Simulation summary

Compound, Symmetry, System, Method, Remark, Result
amorphous Ti₀.₅₃Ta₀.₂₇La₀.₂O₂.₀₃₅, -, -, r2SCAN, a learned potential made the glass, zero-frequency dielectric constant 26.091
Ag₂MgSnS₄, No. 111, "S vacancy, in the growth that favours it most", r2SCAN with HSE06 band edges, -, formation energy in the +2 charge state with the Fermi level at the valence band maximum 0.80 eV; formation energy in the 0 charge state with the Fermi level at the valence band maximum 1.68 eV
BaMn₂C₂, No. 139, -, r2SCAN + SOC, -, magnetocrystalline anisotropy coefficient 1.84 MJ/m³; anisotropy energy E_ani 0.44 meV per magnetic atom
ZrAu₃, No. 59, -, r2SCAN, -, formation energy -0.5 eV per atom
LiZn2F5, C2/c, -, r2SCAN, -, average volume per atom 11 Å³/atom
Tl solute in Ag at 650 K, -, -, r2SCAN, -, grain boundary segregation free energy -0.243 eV; strongest segregation energy -0.418 eV; change in crystal volume due to one solute atom 7.47 Å^3
Cs₂KCmI₆, No. 225, -, r2SCAN+rVV10, -, formation energy -1.7 eV per atom
L12 Cu₃Al, -, -, r2SCAN, -, dimensionless electron–phonon coupling (EPC) strength λ 0.28; proportion of the total e-ph coupling strength λ carried by the three lowest-lying branches 47 %; superconducting transition temperature 0.00 K; anisotropic superconducting transition temperature 0.00 K; γ (with electron-phonon mass enhancement) 3.4 mJ/(K² mol of formula units); electronic density of states N(EF) for both spin directions 0.28 per eV per atom
Sr₆YAl(BO₃)₆, No. 148, Co-for-Y substitution, r2SCAN with HSE06 band edges, further charges may be stable, unpaired electron number in the q = +1 state 1; unpaired electron number in the q = -1 state 3; unpaired electron number in the q = -2 state 2
ScHf₂Co₄Ge₄, No. 71, -, r2SCAN, -, density ρ 9.49 g cm⁻³
(010) TiTaO₄ surface, No. 13, 16.9 Å film, HSE06, -, E_vac − E_VBM 5.2 eV
KHgUCl₆, No. 163, -, r2SCAN+rVV10, -, formation energy relative to the convex hull 122 meV per atom; cohesion energy 3.53 eV per atom; density ρ 3.69 g cm⁻³; spin-orbit-corrected formation energy per atom -1.802 eV per atom
LaPtH₅, No. 15, -, r2SCAN, -, first-neighbor distance r(Pt–H) 1.64 Å; first-neighbor distance r(La–H) 2.39 Å
SrCrF₄, No. 140, -, r2SCAN+U, -, Curie temperature 4.7 K; T_MFA 8.0 K; θCW 8.0 K; magnon energy bandwidth 2.1 meV; spin-wave stiffness 2.1 meV Å²; exchange stiffness A 0.04 pJ/m
Mo₃O₅, No. 14, -, r2SCAN+U, -, magnetization 0.25 T; absolute value of the spin polarization at EF 95 %; FM stabilisation energy against the most favourable competing order -229 meV per magnetic atom
Ti₂MnPt, No. 225, -, r2SCAN, -, imaginary part of the interband dielectric function at 0.5 eV 96; imaginary part of the interband dielectric function at 0.75 eV 51; imaginary part of the interband dielectric function at 1 eV 39; imaginary part of the interband dielectric function at 1.25 eV 31; imaginary part of the interband dielectric function at 1.5 eV 25; imaginary part of the interband dielectric function at 2 eV 16
Y₃Ir₂In₄, No. 174, -, r2SCAN, -, imaginary part of the interband dielectric function at 0.5 eV 61; imaginary part of the interband dielectric function at 0.75 eV 45; imaginary part of the interband dielectric function at 1 eV 21; imaginary part of the interband dielectric function at 1.25 eV 18; imaginary part of the interband dielectric function at 1.5 eV 15; imaginary part of the interband dielectric function at 2 eV 24
MgV₄O₈, No. 5, -, r2SCAN+U shifted to the HSE06 gap, -, RI (long-wavelength limit) 2.30; high-frequency relative permittivity 5.31; n(589 nm) 3.02; zero-frequency electronic birefringence Δn(0) 0.232; optical anisotropy Δn (589 nm) 0.714; direct absorption onset at α = 1 μm⁻¹ 2.09 eV
TaWRh₆, No. 123, -, r2SCAN, -, ρλ figure of merit along the worst transport axis 11.2 ×10⁻¹⁶ Ω m²
TiRe/β-Ga₂O₃(100), -, -, r2SCAN with HSE06 band edges, this method failed its lab check, electron injection barrier 0.71 eV; hole injection barrier 3.47 eV
Ni₃Sn₄/Ge(100), -, -, r2SCAN with HSE06 band edges, this method failed its lab check, electron injection barrier 0.68 eV; hole injection barrier -0.03 eV
TlTiSbO₆, No. 149, temperature: 300, HSE06, -, "κL along c at 300 K (HSE06, phonon BTE) 4.95 W/m·K"
R-3m Cs2O(0001) on R-3c Al2O3(0001), -, -, r2SCAN+rVV10 with HSE06 band edges, -, valence band lineup (Cs₂O measured from Al₂O₃) 4.43 eV; conduction band lineup (Cs₂O measured from Al₂O₃) -1.50 eV
Bi₂Se₂S, No. 62, "Bi vacancy, site 4c at 0.01 0.25 0.17, in the growth that favours it most", r2SCAN+rVV10 with HSE06 band edges, -, formation energy in the +3 charge state with the Fermi level at the valence band maximum -0.35 eV; formation energy in the +2 charge state with the Fermi level at the valence band maximum 0.24 eV; formation energy in the +1 charge state with the Fermi level at the valence band maximum 0.49 eV; formation energy in the 0 charge state with the Fermi level at the valence band maximum 1.81 eV; formation energy in the -1 charge state with the Fermi level at the valence band maximum 2.16 eV; formation energy in the -3 charge state with the Fermi level at the valence band maximum 3.46 eV
Sc₈C₃OSe₄, No. 166, -, r2SCAN, -, density of states at the Fermi level 0.29 per eV per atom
SrGaGeH, No. 156, -, HSE06 + SOC, -, Seebeck coefficient S of the undoped material at 600 K -189 uV/K; Seebeck coefficient S of the undoped material at 900 K -171 uV/K
Sc₂CuAl₉, No. 123, -, r2SCAN, -, ρλ figure of merit along the worst transport axis 23.8 ×10⁻¹⁶ Ω m²
Ti4As5, I4/m, -, MS-B86bl, -, density of electronic states g(E) within roughly 0.2 eV on either side of the Fermi level 0.392 states/eV per atom
RbPd(SO₄)₂, No. 2, -, r2SCAN + SOC, -, magnetocrystalline anisotropy coefficient 0.42 MJ/m³; anisotropy energy E_ani 0.46 meV per magnetic atom; spin contribution to the magnetization 0.07 T
bixbyite In2O3, Ia-3, Ge on In's site next to Si on In's site, HSE06, -, pairing energy (positive if bound) for Ge_In (q = +1) + Si_In (q = +1) → (Ge_In–Si_In) (q = +2) -0.01 eV
AlSnP₁₄, No. 62, -, r2SCAN, -, Fermi-level density of states g(EF) in the presence of SOC 0.26 per eV per atom
Al₂Ge₂O₇, No. 15, -, r2SCAN, -, "mh* (12° from c) 3.6 m₀; b-axis hole mass mh,b 5.2 m₀; mh* (12° from a*) 12 m₀"